First-principles data

formula	space group	system	functional	remark	result
amorphous Ta54Zn30Si16 oxide	-	-	r²SCAN with HSE06's shift	a learned potential made the glass	computed E_Tauc 4.764 eV; n (λ = 633 nm) 1.975
ordered Cd0.25Mg0.5Zn0.25Te	Pmm2	-	GGA-PBEsol	-	computed E_g (direct) 1.475 eV
CuCaSb	P63/mmc	-	r²SCAN	-	σ_abs/V for a small spherical nanoparticle in water at λ = 400–700 nm 13 μm²/μm³; σ_abs/V for a small spherical nanoparticle in water at λ = 700–1350 nm 0.31 μm²/μm³
PbAgDy	P63mc	-	r²SCAN	-	B_0 72 GPa
NiCaO3	P63mc	-	r²SCAN+U	-	Ni quadrupolar coupling magnitude 7.38 MHz; highest NQR transition frequency for Ni 3.69 MHz; principal EFG component V_zz at the O site -12.2 ×10²¹ V/m²; EFG asymmetry parameter η at the O site 0.20; O quadrupolar coupling magnitude 7.56 MHz; highest NQR transition frequency for O 2.25 MHz
Pt5Pd3Fe	Imm2	spins alternating (001) planes	r²SCAN	-	electronic density of states near the Fermi level (within about 0.4 eV) 0.936 states/eV per atom; maximum spin magnetic moment on a single atom 3.624 μB
RbKGeSe2S	C2/m	-	r²SCAN+rVV10 shifted to the HSE06 gap	-	refractive index in the long-wavelength limit 2.08; ion-clamped dielectric constant 4.33; 589 nm refractive index 2.19; Δn (long-wavelength limit) 0.106; birefringence value (Δn) at λ = 589 nm 0.110; direct absorption onset at α = 1 μm⁻¹ 2.99 eV
SnTiHfC	P-3m1	-	HSE06	-	computed band gap E_g 0.00 eV
half-Heusler BiPdDy	-	-	r²SCAN	-	bulk modulus divided by modulus of rigidity 2.07; speed of longitudinal sound waves 3.69 km s⁻¹; S-wave velocity V_S 2.00 km s⁻¹; average elastic wave velocity v_m 2.23 km s⁻¹; Debye temperature θ_D 228 K; lower limit of lattice thermal conductivity 0.50 W/m·K
ZnMg2	Pnma	-	r²SCAN	-	ρ × λ (worst axis) 11.6 ×10⁻¹⁶ Ω m²
TiS2Br2	C2/m	-	HSE06+D3	-	V/N 24.6 A^3/atom
W2OF8	C2/m	+3.6% biaxial strain in the (001) plane	HISS	-	computed E_g (direct) 1.765 eV
amorphous Ge31Si13In12Se44	-	-	r²SCAN+rVV10	a learned potential made the glass	average Born effective charge of Ge 1.17 e; average Born effective charge of In 2.70 e; average Born effective charge of Se -2.09 e; average Born effective charge of Si 1.82 e
Tc2In2O7	Fd-3m	-	r²SCAN	-	B_0 201 GPa
ScCuSrSe3	P21/m	praseodymium-for-strontium substitution, in the growth that favours it most	r²SCAN with HSE06 band edges	-	energy of formation for net charge +1 with the electron chemical potential at the VBM -0.27 eV; energy of formation for net charge 0 with the electron chemical potential at the VBM 1.00 eV
stannite HgCu2GeS4	-	nickel-for-mercury substitution, 1 in 4	HSE06	doubtful: it includes the strain energy of another functional's geometry	substitutional energy -0.17 eV
CaNiGa2	Cmcm	-	r²SCAN	-	plasma frequency 5.0 eV; v_F,rms 0.63 ×10⁶ m/s; spin-summed density of states at the Fermi energy 0.44 per eV per atom; electron–phonon coupling constant λ 0.39; electron–phonon transport coupling constant λ_tr 0.39; energy below which phonons contribute 50% of the transport coupling constant λ_tr 15 meV
InZn2Pd2	P4/mbm	-	r²SCAN	-	hyperbolic spectral bandwidth Δ(ħω) 0.00 eV; average imaginary part of the interband relative permittivity (800–2500 nm) 27
AgPtMg	C2/m	-	r²SCAN	-	⟨q_Bader⟩(Mg) 1.61 e; ⟨q_Bader⟩(Pt) -1.45 e; ⟨q_Bader⟩(Ag) -0.16 e
Ti3Ru2CoAl3	P-62m	-	optB88-vdW	-	ΔH_f -0.57 eV atom⁻¹
PaTl2Br6	P21/c	-	r²SCAN+rVV10	-	principal EFG component V_zz at the Tl site -3.60 ×10²¹ V/m²; EFG asymmetry parameter η at the Tl site 0.28
CuWO4 (cupric tungstate)	P-1	-	r²SCAN	-	hole effective mass m_h* at 3° from [001] 3.7 m_0; hole eff. mass (20° from [1−10]) 12 m_0; hole eff. mass (13° from [110]) 19 m_0
CrInCl6	C2	-	r²SCAN+U+rVV10	-	specific heat c_v at 298 K 0.483 kJ/(kg K)
TaRhCrO6	P42nm	-	r²SCAN+U	-	ħω_p 0.34 eV; √⟨v_F²⟩ 0.97 ×10⁵ m/s; λ × ρ_0 472 ×10⁻¹⁶ Ω m²; minimum plasma energy ħω_p 0.29 eV; maximum Drude plasma frequency 0.36 eV; ρλ product along the best axis 427 ×10⁻¹⁶ Ω m²
ordered Ga0.2Al0.8N	I-4	-	GGA-PBEsol	doubtful	c-axis lattice thermal conductivity at 300 K 88.16 W/m·K
Ga4In3SbAs6	R3m	-	r²SCAN	-	lattice parameter along the a axis 4.192 Å; lattice parameter c 72.02 Å; density ρ 5.431 g/cm³; mean NN distance 2.506 Å; shortest Sb nearest-neighbour distance 2.603 Å; maximum distance from Sb to its first-shell neighbors 2.825 Å
USnTe	P4/nmm	-	r²SCAN+rVV10	-	⟨q_Bader⟩(U) 1.52 e; ⟨q_Bader⟩(Sn) -0.49 e; ⟨q_Bader⟩(Te) -1.03 e
RuCoO4	P21/c	-	r²SCAN+U	-	hole mass 13° off the a-axis 2.0 m_0; b-axis hole effective mass 2.3 m_0; hole effective mass at 13° from the normal to the ab plane 6.6 m_0
PtPbF6(01-12)	R-3m	terminated by F over 2 F	r²SCAN	-	E_surf 0.44 J/m^2
Ag2Ta4O11	R-3c	Cl on O's site, site 36f at 0.03 0.28 0.53, in equilibrium with the phases into which the crystal would decompose	r²SCAN with HSE06 band edges	further charges may be stable	formation energy (E_F = E_g/2) 1.81 eV
SnAg2Pd3	Cmmm	-	r²SCAN	-	⟨q_Bader⟩(Pd) -0.30 e; ⟨q_Bader⟩(Ag) 0.06 e; ⟨q_Bader⟩(Sn) 0.77 e
Ca2AuCu3	Cm	-	PET-OMat-S (machine-learned potential)	without LO-TO splitting	highest Γ-point phonon frequency 200 cm⁻¹